## Ti2GaAl intermetallic (Pmmm, No. 47)
MACE-MPA-0 (machine-learned potential) results
conventional cell volume: 63.50 Å³
number of formula units Z: 1
volume per atom: 15.88 Å³

## BaTeS3 (Pnma, No. 62)
PET-MAD-S 1.6 (machine-learned potential) results
cell volume (Z = 4): 574.6 Å³

## BN (P3m1)
r2SCAN+rVV10 results
cell volume V (20 atoms): 117.4 Å³

## cesium arsenide (P63cm, No. 185)
revPBE+D3 results
cell volume V: 1156 Å³
number of formula units Z: 6

## Zr3Sc3Ru2Pt4 intermetallic (I4/mmm, No. 139)
HISS results
unit cell volume (Z = 2): 423.9 Å³
volume per atom: 17.66 Å³

## TiV4Mo intermetallic (Cmmm, No. 65)
r2SCAN+rVV10 results
volume of the unit cell: 169.0 Å³
number of atoms in the cell: 12

## Al2ScGaN4 (aluminum scandium gallium nitride) (R3m, No. 160)
LDA results
cell volume V (hexagonal axes): 219.5 Å³
number of formula units Z: 3

## Lu2ZnS4 (lutetium zinc sulfide) (Fd-3m, No. 227)
r2SCAN+rVV10 results
unit-cell volume: 1239 Å³
number of atoms in the cell: 56

## Y2AlGaW2O12 (P-3, No. 147)
PET-OMAD-S (machine-learned potential) results
cell volume V (18 atoms): 201.5 Å³
volume per atom: 11.19 Å³

## HfNiGe (hafnium nickel germanide) (F-43m, No. 216)
LAK results
cell volume: 203.4 Å³
number of formula units Z: 4
volume per atom: 16.95 Å³

## AlB2-type MgB2 (P6/mmm)
OFR2 results
volume of the conventional unit cell: 28.60 Å³
number of atoms in the cell: 3
volume per atom: 9.532 Å³

## Ta3WC4 (tantalum tungsten carbide) (Pm-3m, No. 221)
r2SCAN results
cell volume V: 87.37 Å³
number of formula units Z: 1